{"formula": "rhombohedral Zn5SeTe4", "sg": "R3m", "xc": "DFT (r2SCAN)", "unit cell volume (hexagonal axes) [Å³]": 820.7, "number of formula units Z": 3, "volume per atom [Å³]": 27.36}
{"formula": "cubic Ni4RhNb", "sg": "F-43m", "xc": "DFT-PBEsol", "volume of the unit cell (Z = 4) [Å³]": 284.2}
{"formula": "rhombohedral Bi2KPo2", "sg": "R-3m", "xc": "r2SCAN+rVV10", "cell volume (hexagonal axes, 15 atoms) [Å³]": 577.4}
{"formula": "orthorhombic MgSb2O6", "sg": "Cmmm", "xc": "DFT (r2SCAN)", "cell volume V [Å³]": 408.6, "number of formula units Z": 4}
{"formula": "tetragonal AlScN2", "sg": "P-4m2", "xc": "MACE-MPA-0 (machine-learned potential)", "cell volume V [Å³]": 50.05, "number of formula units Z": 1}
{"formula": "hexagonal Pd5Y3", "sg": "P-62m", "xc": "DFT (r2SCAN)", "conventional cell volume (8 atoms) [Å³]": 161.2}
{"formula": "orthorhombic AlPd2Ba", "sg": "Pmmn", "xc": "PET-OMat-S (machine-learned potential)", "volume of the unit cell (8 atoms) [Å³]": 196.4, "volume per atom [Å³]": 24.55}
{"formula": "tetragonal Sn2TiZr5", "sg": "I4/mmm", "xc": "GAM", "unit cell volume [Å³]": 348.2, "number of formula units Z": 2, "volume per atom [Å³]": 21.77}
{"formula": "monoclinic BiAsTe3", "sg": "P2_1/m", "xc": "r2SCAN+rVV10", "conventional cell volume (Z = 2) [Å³]": 329.5}
{"formula": "monoclinic PbSi2", "sg": "P2/m", "xc": "DFT-PBEsol", "cell volume V [Å³]": 309.1, "number of atoms in the cell": 12}
{"formula": "orthorhombic BeCrTa", "sg": "Imma", "xc": "DFT-PBEsol", "volume of the conventional unit cell [Å³]": 148.2, "number of atoms in the cell": 12}
{"formula": "orthorhombic NiSb2", "sg": "Pnnm", "xc": "DFT (r2SCAN)", "cell volume (Z = 2) [Å³]": 126.7, "volume per atom [Å³]": 21.11}
{"formula": "CaCoSn", "sg": "P4/nmm", "xc": "DFT (LDA)", "cell volume [Å³]": 124.4, "number of formula units Z": 2}
{"formula": "monoclinic NbTaY2N4O2", "sg": "Pm", "xc": "LAK", "cell volume V [Å³]": 134.2, "number of formula units Z": 1}
{"formula": "MgGeAl2In2Se8", "sg": "Cm", "xc": "DFT (r2SCAN)", "cell volume V (28 atoms) [Å³]": 683.3}
{"formula": "monoclinic Ba2N6BrF", "sg": "Pm", "xc": "DFT-PBEsol", "unit cell volume (10 atoms) [Å³]": 187.6}